Simulation summary

| Crystal | Symmetry | Case | Method | Remark | Result |
|---|---|---|---|---|---|
| CaF6Ti | R-3, no. 148 | - | r²SCAN | - | m*_DOS (electrons) 27 m_0; effective density of states for electrons at T = 300 K 3.5e+21 cm⁻³; gap to the next-higher conduction band 0.00 eV; mh 16 m_0; valence-band density-of-states effective mass 35 m_0; Nv at 300 K 5.1e+21 cm⁻³ |
| amorphous Te0.39Se0.38Ge0.12Sn0.11 | - | - | r2SCAN+rVV10 | a learned potential made the glass; this method failed its lab check; its conductivities tend to be low | vibrational thermal conductivity at 600 K in the Allen–Feldman model 0.136 W/(m K) |
| Ta(110)/ML Sb2Te3 | - | - | r2SCAN+rVV10 | the sheet didn't stay whole | ideal work of separation (unrelaxed) 3.82 J/m^2; interfacial spacing 2.21 Å; WF of the contact 4.90 eV; vacuum level change (sheet-covered minus bare surface) -0.460 eV |
| Ga5RuU | P4/mmm, no. 123 | - | DFT-LDA | - | net magnetization 0.0 μB/atom |
| As3Ga4In3P4 | R3m, no. 160 | - | B3LYP | - | calculated energy gap 1.2 eV |
| AsSc2 | P4/nmm, no. 129 | - | r²SCAN | - | shear modulus G 62.3 GPa; tensile modulus 152 GPa; negative ratio of transverse to axial strain 0.22; density ρ 4.59 g/cm3; K 88.8 GPa; universal anisotropy index A^U 0.12 |
| PmSe3Tl3 | P2_1/m, no. 11 | - | r2SCAN+rVV10 | - | electron mass parallel to the b-axis 0.25 m_0; electron effective mass at 16° from the normal to the ab plane 0.29 m_0; me* at 16° from a 0.58 m_0 |
| PdRuScY | F-43m, no. 216 | - | r²SCAN | - | density of states at the Fermi level 0.37 per eV per atom |
| BeTe | F-43m, no. 216 | Vac_Be migration, ion charge: 2, path: the easiest | HSE06 on a learned potential's paths | - | activation barrier for hopping 1.69 eV |
| Li8Pb3 | R-3m | - | HSE06 with spin–orbit coupling | - | undoped Seebeck coefficient at 300 K 1 μV/K; undoped Seebeck coefficient at 600 K 3 μV/K; undoped Seebeck coefficient at 900 K 5 μV/K |
| Ag2AsCaPSr | P-3m1, no. 164 | (0001) plane strained biaxially by -1.5% | GGA-PBEsol | - | strain energy per atom 6.104 meV atom⁻¹; avg. in-plane stress (+ = tension) -2.981 GPa |
| Bi2CuMnO6 | C2, no. 5 | - | r2SCAN+U and HSE06 | - | second-order elastic constant C44 49.0 GPa; second-order elastic constant C55 20.0 GPa; second-order elastic constant C66 47.5 GPa; second-order elastic constant C15 -19.5 GPa; second-order elastic constant C25 -2.8 GPa; second-order elastic constant C35 -33.2 GPa |
| Co5MoTi6 | P4/mmm, no. 123 | - | r²SCAN | - | bulk elastic modulus 161 GPa |
| Mg2Pd8Sn | C2/m | - | r²SCAN | - | product of resistivity and electron mean free path along the least favourable axis 21.7 ×10⁻¹⁶ Ω m² |
| Bi2FeGaO6 | P1 | - | r2SCAN+U | - | maximum magnetic moment on an individual atom 3.77 μ_B; μ0M 0.00 T; ferromagnetic stabilization energy relative to the lowest competing magnetic order -78 meV per magnetic atom |
| AsHgP | R3m, no. 160 | - | r²SCAN | - | cell volume per atom 26 A^3/atom |
| K5Pb3As3 | Pnma | - | r2SCAN+rVV10 | - | cell volume per atom 35 A^3/atom |
| AgScO2(01-12) covered by MgF2(100) | - | - | r2SCAN+rVV10 | - | interface separation energy 0.597 J/m^2; shortest nearest-neighbour distance across the interface 2.00 Å; interface dipole 0.885 eV |
| As2CrTi | P-3m1, no. 164 | - | r²SCAN | - | product of resistivity and electron mean free path along the least favourable axis 43.8 ×10⁻¹⁶ Ω m² |
| Ba4ClSbTe2 | I4/mmm, no. 139 | - | r²SCAN | - | bulk elastic modulus 28 GPa |
| Bi14O24W | I4/m, no. 87 | - | r²SCAN | - | average partial charge on bismuth by Bader partitioning 1.93 e; average partial charge on tungsten by Bader partitioning 2.49 e; average partial charge on oxygen by Bader partitioning -1.23 e |
| F6FeIRb2 | I4/mmm, no. 139 | - | r2SCAN+U | - | mean-field critical temperature 31 K; Curie–Weiss temperature -33 K; spin-wave bandwidth 3.3 meV |
| NbMnP | Pnma | - | r²SCAN | - | d(log moment)/d(log volume) 2.12; K 181 GPa |
| BaBr2N2 | P-3m1, no. 164 | - | HSE | - | calculated energy gap 5.5 eV |
| SrCa2WN4 | Pmn21 | - | r²SCAN | signs depend on the cell's orientation | electro-optic tensor element r33 3.21 pm/V; electro-optic tensor element r13 -2.04 pm/V; electro-optic tensor element r23 -1.70 pm/V; electro-optic tensor element r51 -1.38 pm/V; electro-optic tensor element r42 -0.91 pm/V |
| Ge3Si2 | I-4m2, no. 119 | neutral germanium vacancy defect (Vac_Ge) (site 4 of 4), supercell of 30 atoms, under germanium-rich conditions | r2SCAN+rVV10 | - | defect formation energy 3.9 eV |
| CdZn4SSe4 | R3m | - | Hartree-Fock | - | calculated lowest direct bandgap 8.237 eV |
| Ca3SnTe4 | P4/mmm, no. 123 | - | r2SCAN+rVV10 | - | cell volume per atom 32 A^3/atom |
| AsS2 | C2/m, no. 12 | cell parameters taken from SbS2 | HSE06+D3(BJ) | - | lowest q = 0 optical phonon frequency ν_opt (minus sign if imaginary) -170.5 cm-1 |
| Ga2GeSe | I-42d, no. 122 | - | r2SCAN with spin–orbit coupling | The undoped crystal's own electrons and holes change the coefficient by 10 μV/K or more up to 10¹⁸ per cm³ at 900 K, and the second set's often at heavier doping and lower temperature too. Those values hang on the gap, and on giving electrons and holes the same relaxation time. r2SCAN usually makes a gap too narrow. HSE06 gives these bands a gap of 1.14 eV | Seebeck coefficient along a at zero doping and T = 600 K -477 μV/K; Seebeck coefficient along a at zero doping and T = 900 K -313 μV/K; intrinsic c-axis thermopower at 600 K -482 μV/K; intrinsic c-axis thermopower at 900 K -321 μV/K |
| CaF2(111) covered by InF3(0001) | - | - | r2SCAN+rVV10 | - | interface separation energy 0.593 J/m^2; shortest nearest-neighbour distance across the interface 2.03 Å; interface dipole 0.638 eV |
| Cl6CuMnTl2 | I4/m, no. 87 | - | r2SCAN+U | - | E_above_hull 11 meV atom⁻¹; density ρ 5.04 g/cm3; ΔHf (incl. SOC) -1.157 eV atom⁻¹ |